Calculated properties

DFT-r2SCAN run on orthorhombic Mn2Fe2PS3(302) surface in Amm2, No. 38 finished: surface energy γ = 0.65 J m-2